{"compound": "film of MoP (10-10) on ferroelectric orthorhombic HfO2 (100)", "method": "r²SCAN+rVV10 with HSE06 band edges", "remark": "this method failed a lab check: a barrier's change between two metals on one substrate", "electron barrier [eV]": 1.84, "hole barrier [eV]": 4.20}
{"compound": "film of TaSe3 (001) on AlP (110)", "method": "r²SCAN+rVV10 with HSE06 band edges", "remark": "this method failed a lab check: a barrier's change between two metals on one substrate", "electron barrier [eV]": 0.633, "hole barrier [eV]": 1.63}
{"compound": "Li(110) on Si2N2O(110) (sinoite structure)", "method": "r²SCAN+rVV10 with HSE06 band edges", "electron barrier [eV]": 3.29}
{"compound": "film of Zr3Te (101) on Li2Se (110)", "method": "r²SCAN+rVV10 with HSE06 band edges", "remark": "this method failed a lab check: a barrier's change between two metals on one substrate", "electron barrier [eV]": 0.87, "hole barrier [eV]": 2.81}
{"compound": "PtSi deposited on Ge (111)", "method": "r²SCAN with HSE06 band edges", "electron barrier [eV]": 0.42, "hole barrier [eV]": 0.23}
{"compound": "ScB12 deposited on InAlAs2 (110)", "method": "r²SCAN with HSE06 band edges", "remark": "this method failed its lab check", "electron barrier [eV]": 0.16, "hole barrier [eV]": 1.20}
{"compound": "amorphous Sc0.9Mg0.1O1.45 on monolayer MoTe2", "method": "r²SCAN with hybrid band edges", "remark": "a learned potential made the glass; this method failed its lab check", "electron barrier [eV]": 2.63, "hole barrier [eV]": 1.961}
{"compound": "In (101)/ML HfSe2 contact", "method": "r²SCAN+rVV10 with HSE06 band edges", "remark": "this method failed a lab check: a barrier's change between two contacts, against spectra", "electron barrier [eV]": 0.182, "hole barrier [eV]": 0.954}
{"compound": "AuPb3 deposited on β-Ga2O3 (100)", "method": "r²SCAN with HSE06 band edges", "remark": "this method failed its lab check", "electron barrier [eV]": 0.36, "hole barrier [eV]": 3.82}
{"compound": "Fm-3m Pd(100) on Fm-3m MgSe(100)", "method": "r²SCAN+rVV10 with HSE06 band edges", "remark": "this method failed a lab check: a barrier's change between two metals on one substrate", "electron barrier [eV]": 0.63, "hole barrier [eV]": 1.91}
{"compound": "ErAu2 deposited on ZnO (10-10)", "method": "r²SCAN with HSE06 band edges", "remark": "this method failed its lab check; 4f levels left out", "electron barrier [eV]": -0.25, "hole barrier [eV]": 2.75}
{"compound": "Sc3CoC4 deposited on ZnO (0001)", "method": "r²SCAN with HSE06 band edges", "remark": "this method failed its lab check", "electron barrier [eV]": -0.09, "hole barrier [eV]": 2.59}
{"compound": "Pt (001) coating on AlN (10−10) (wurtzite type)", "measured": "Pt on AlN: Schottky barrier for electrons = 0.9 eV (film, 293 K, apparent barrier, ideality factor 5.5, inhomogeneous interface, 2 nm GaN cap, Si-doped, I-V)", "method": "r²SCAN+rVV10 with HSE06 band edges", "electron barrier [eV]": 3.65}
{"compound": "PdBi2/ML HfSe2 contact", "method": "r²SCAN+rVV10 with HSE06 band edges", "remark": "this method failed a lab check: a barrier's change between two contacts, against spectra", "electron barrier [eV]": 0.204, "hole barrier [eV]": 0.932}
{"compound": "film of PtSe2 (0001) on Ag2O3 (010)", "method": "r²SCAN+rVV10 with HSE06 band edges", "remark": "this method failed a lab check: a barrier's change between two metals on one substrate", "electron barrier [eV]": 0.375, "hole barrier [eV]": 1.33}
{"compound": "W (100)/ML MoSi2N4 contact", "method": "r²SCAN+rVV10 with HSE06 band edges", "remark": "this method failed a lab check: a barrier's change between two contacts, against spectra", "electron barrier [eV]": -0.00516, "hole barrier [eV]": 2.38}
{"compound": "film of NbGe2 (10-10) on AlP (110)", "method": "r²SCAN+rVV10 with HSE06 band edges", "remark": "this method failed a lab check: a barrier's change between two metals on one substrate", "electron barrier [eV]": 0.759, "hole barrier [eV]": 1.51}
{"compound": "film of Cu (111) on HfSe3 (001)", "method": "r²SCAN+rVV10 with HSE06 band edges", "remark": "this method failed a lab check: a barrier's change between two metals on one substrate", "electron barrier [eV]": 0.128, "hole barrier [eV]": 0.699}
{"compound": "P63/mmc Zr3Al3C5(0001) on R3m MoS2(0001)", "method": "r²SCAN+rVV10 with HSE06 band edges", "remark": "this method failed a lab check: a barrier's change between two metals on one substrate", "electron barrier [eV]": 0.52, "hole barrier [eV]": 0.89}
{"compound": "W (110) coating on MgAl2O4 (001) (spinel type)", "method": "r²SCAN+rVV10 with HSE06 band edges", "electron barrier [eV]": 3.09}
{"compound": "film of Mo (111) on MgTe (10-10)", "method": "r²SCAN+rVV10 with HSE06 band edges", "remark": "this method failed a lab check: a barrier's change between two metals on one substrate", "electron barrier [eV]": 1.60, "hole barrier [eV]": 1.51}
{"compound": "Ti2Ga deposited on 3C-SiC (100)", "method": "r²SCAN with HSE06 band edges", "remark": "this method failed its lab check", "electron barrier [eV]": -0.14, "hole barrier [eV]": 2.36}
{"compound": "film of Sb (0001) on Sc4C3 (110)", "method": "r²SCAN+rVV10 with HSE06 band edges", "remark": "this method failed a lab check: a barrier's change between two metals on one substrate", "electron barrier [eV]": 1.08, "hole barrier [eV]": -0.11}
{"compound": "Cu deposited on F-terminated diamond (100)", "method": "r²SCAN with HSE06 band edges", "remark": "this method failed its lab check", "electron barrier [eV]": 1.41, "hole barrier [eV]": 3.89}